Simulation summary

At the HSE06 hybrid DFT level, trigonal Be2YLiH8 (space group P-3m1) shows a calculated VBM–CBM gap of 4.31 eV.
According to HSE06 hybrid DFT, tetragonal Cs2GeF2Cl4 (space group I4/mmm) has a calculated VBM–CBM gap of 4.56 eV.
According to HSE06 hybrid DFT, trigonal Cr2NaRb3Br9 (space group P-3m1) has a calculated VBM–CBM gap of 0.41 eV.
According to HSE06 hybrid DFT, C18H26N2O20Yb2 (space group P-1) has a calculated VBM–CBM gap of 4.56 eV.
According to HISS, rhombohedral Al2V5C3 (space group R-3m) (shear strain of +4.5% between the [1-100] and [11-20] directions) has a calculated VBM–CBM gap of 0.00 eV.
At the HSE06 hybrid DFT level, monoclinic Ag5SbTe6 (space group C2/m) shows a calculated VBM–CBM gap of 0.00 eV.
According to HSE06 hybrid DFT, orthorhombic AuPbRbS2 (space group Cmme) has a calculated VBM–CBM gap of 0.84 eV.
At the HSE06+D3(BJ) level, trigonal Zr3S4Te2 (space group P3m1) (-1% (0001) biaxial strain) shows a calculated VBM–CBM gap of 0.00 eV.